First-principles data

Calculations on the (201) surface of ScMnCo2Si2 (space group P21/m) with r2SCAN yield a vacuum work function of 3.8 eV. Calculations on Ag₆AlF₈ (space group P3̄m1, no. 164) with r2SCAN yield a Fermi-level DOS projected onto Ag 4d orbitals (per eV per Ag atom) of 0.020, a Fermi-level DOS projected onto Al 3p orbitals (per eV per Al atom) of 0.017 and a Fermi-level DOS projected onto F 2p orbitals (per eV per F atom) of 0.032. With r2SCAN, we obtain for NiFeN (space group P4/mmm, no. 123) a fractional change in magnetic moment per fractional change in volume of 0.98 and a bulk modulus B of 198 GPa. Calculations on Cs₂SrPuO₄ (space group P2/m, no. 10) with r2SCAN yield a magnitude of the Pu spin magnetic moment with spin-orbit coupling of 3.37 μB. Calculations on CrRhTe₄ (space group P2/m, no. 10) with r2SCAN+rVV10 yield an energy per unit area required to peel a layer from the bulk of 29.4 meV Å⁻², an exfoliation energy E_exf of 128 meV per atom, an exfoliation energy without layer relaxation of 42.4 meV Å⁻², a monolayer DOS at EF of 0.40 per eV per atom and a monolayer WF of 5.26 eV. Calculations on Sr₂CaLaPt (space group P4/mmm, no. 123) with r2SCAN yield a mean atoms-in-molecules (AIM) charge on Sr of 1.16 e, a mean atoms-in-molecules (AIM) charge on Ca of -0.47 e, a mean atoms-in-molecules (AIM) charge on La of 0.55 e and a mean atoms-in-molecules (AIM) charge on Pt of -2.39 e. Calculations on Co₂Mn₃Fe(PO₄)₆ (space group P1, no. 1) with r2SCAN+U yield a K/G of 3.20, a longitudinal sound velocity of 7.65 km/s, a vt of 3.60 km/s, a mean acoustic wave velocity of 4.05 km/s, a Debye temperature of 531 K and a κL,min of 1.6 W/mK. With r2SCAN, we obtain for Ta₁₂MoO₃₃ (space group C2, no. 5) a K/G of 2.38, a longitudinal sound velocity of 6.35 km/s, a vt of 3.30 km/s, a mean acoustic wave velocity of 3.69 km/s, a Debye temperature of 458 K and a κL,min of 1.3 W/mK. With r2SCAN, we obtain for K2SiS4 (space group P-1) (temperature: 300) a largest eigenvalue of κ_lat (r2SCAN, phonon BTE, T = 300 K) of 0.73 W/mK, an average lattice thermal conductivity κL at 300 K without isotope scattering (Boltzmann transport equation, r2SCAN) of 0.61 W/mK, a relative weight of four-phonon processes in the scattering of heat-conducting phonons at 300 K (r2SCAN Boltzmann transport) of 16.1 %, a Λ at κ_cum/κL = 0.5 (r2SCAN phonon BTE, 300 K) of 10.1 nm, a lattice thermal conductivity κa at 300 K from r2SCAN BTE calculations of 0.59 W/mK and a κ_lat,b (300 K, BTE, r2SCAN) of 0.56 W/mK. Calculations on stannite Cu₂CdSnSe₄ (space group I4̄2m, no. 121) with r2SCAN yield a Cu-projected mean phonon frequency of 112 1/cm, a Cd-projected mean phonon frequency of 96 1/cm, a Sn-projected mean phonon frequency of 137 1/cm and a Se-projected mean phonon frequency of 151 1/cm. Calculations on ordered CaGe₀.₅Si₀.₅ (space group Amm2, no. 38) with r2SCAN yield a ⟨V_Bader⟩(Ca) of 15.1 Å3, a ⟨V_Bader⟩(Ge) of 33.6 Å3 and a ⟨V_Bader⟩(Si) of 32.8 Å3. Calculations on ordered YMg₀.₂₅Zn₀.₇₅ (space group Pmmm, no. 47) with r2SCAN yield a CIE L* of 76, an a* of 1, a CIELAB yellow-blue coordinate b* of 0.00 and a colour coordinate C* (CIELAB) of 1. Calculations on Y₈Si₅As (space group I4̄, no. 82) with r2SCAN yield a ⟨V_Bader⟩(Y) of 16.9 Å3, a ⟨V_Bader⟩(Si) of 34.0 Å3 and a ⟨V_Bader⟩(As) of 33.2 Å3. Calculations on Nb₁₂MoO₃₃ (space group P1, no. 1) with r2SCAN yield a ∂Eg/∂p of 10.3 meV/GPa, a calculated volumetric deformation potential of the energy gap of -1.75 eV, a calculated direct-gap volume deformation potential aV of -1.72 eV and a bulk modulus B of 170 GPa. With r2SCAN+rVV10, we obtain for GaTiSe₃ (space group Pnma, no. 62) a calculated direct-gap volume deformation potential aV of -0.43 eV, a fractional change in magnetic moment per fractional change in volume of 0.61 and a bulk modulus B of 31.9 GPa. With r2SCAN+rVV10, we obtain for BaZnGeSe4 (space group Ama2) a K/G of 1.83, a longitudinal sound velocity of 3.34 km/s, a vt of 1.88 km/s, a mean acoustic wave velocity of 2.09 km/s, a Debye temperature of 203 K and a κL,min of 0.42 W/mK. Calculations on Na₂N₂O₃·H₂O (space group Pbcm, no. 57) with r2SCAN yield an energy separation between the two highest valence bands of 0.00 eV. Calculations on Rb₃SrPu₂O₉ (space group Cm, no. 8) with r2SCAN yield a DOS effective mass md* of the conduction band of 6.5 mₑ, a conduction-band effective DOS at 300 K of 4.1e+20 cm⁻³, a ΔE to next CB (same spin) of 0.07 eV, a hole mass of 23 mₑ, a density-of-states mass md* for holes of 15 mₑ and a valence band effective density of states Nv at 300 K of 1.4e+21 cm⁻³. Calculations on SrCaLa₂Co (space group P4/mmm, no. 123) with r2SCAN yield a Fermi-level DOS projected onto Sr 4d orbitals (per eV per Sr atom) of 0.71, a Fermi-level DOS projected onto Ca 3d orbitals (per eV per Ca atom) of 0.41, a Fermi-level DOS projected onto La 5d orbitals (per eV per La atom) of 0.82, a Fermi-level DOS projected onto La 4f orbitals (per eV per La atom) of 0.082 and a Fermi-level DOS projected onto Co 3d orbitals (per eV per Co atom) of 0.38. With r2SCAN+U, we obtain for CrMoO3 (space group R-3) (at 300 K) a percentage ratio of third-order to harmonic forces under classical thermal sampling of 15, a four-phonon percentage of the total scattering rate of heat-carrying phonons of 2 and a coherence contribution to lattice thermal conductivity in percent of 1. Calculations on an interstitial hydrogen atom (Hᵢ) in Ag₃P₁₁ (space group Cm, no. 8) (at the chemical potential limit most favorable to the defect) with r2SCAN with HSE06 band edges yield a formation energy at the VBM for charge state +1 of 0.69 eV, a formation energy at the VBM for charge state 0 of 1.65 eV and a formation energy at the VBM for charge state -1 of 2.13 eV. With r2SCAN, we obtain for Ca₂Mg₅Si₈O₂₂(OH)₂ (space group C2/m, no. 12) an energy above the convex hull of 0.0 meV per atom, an E_coh per atom of 5.99 eV atom⁻¹ and a crystal density of 2.97 g/cm³. In the lab, it shows a density of 3 g/cm³ (tremolite, specific gravity of mineral). Calculations on BaMnSnF₆ (space group P3, no. 143) with r2SCAN+U yield an effective mass of holes in the a–b plane of 29 mₑ and a hole effective mass along the c axis of 30 mₑ. With r2SCAN, we obtain for Li₂YScSe₂S₂ (space group P2/m, no. 10) an average high-frequency dielectric constant of 6.124 and an isotropically averaged refractive index n(λ → ∞) of 2.475. Calculations on Ca2AlNbO6 (space group Fm-3m) with PBEsol (remark: doubtful: two programs disagree under PBEsol) yield a directional harmonic mean hole mass ⟨1/mh*⟩⁻¹ of 1.124 mₑ. Calculations on Y₃NiRu (space group Pmmn, no. 59) with r2SCAN yield a real part of the dielectric constant at a wavelength of 633 nm of -1.4 and an imaginary permittivity ε″ at 633 nm of 21. Calculations on Mg2CuAl3 (space group P63/mmc) with r2SCAN yield a plasma frequency ωp of 5.84 eV, an rms Fermi velocity ⟨v_F²⟩^(1/2) of 8.06 ×10⁵ m/s, a ρλ of 12.7 ×10⁻¹⁶ Ω m², a minimum plasma frequency of 4.31 eV, a ħω_p (max) of 6.48 eV and a product of resistivity and electron mean free path along the most favourable axis of 10.8 ×10⁻¹⁶ Ω m². Calculations on Ca₂AlSn (space group P2₁/m, no. 11) with r2SCAN yield an average interband ε₂ between 800 and 2500 nm of 9.7. With HSE06, we obtain for KInCl₃ (space group P3̄, no. 147) a calculated electronic band gap of 4.0 eV. Calculations on Sn2Si2Ge (space group Cm) with r2SCAN yield a formation energy from the elements of 0.1 eV atom⁻¹. Calculations on Ag₂BiTeO₆ (space group R3̄, no. 148) with r2SCAN yield a minimum Te–O interatomic distance of 1.94 Å, a minimum Ag–O interatomic distance of 2.27 Å and a minimum Bi–O interatomic distance of 2.29 Å. Calculations on a sheet of In7GaSe8 (space group Cm) (1 layer) with N12 yield a calculated electronic band gap of 1.6 eV.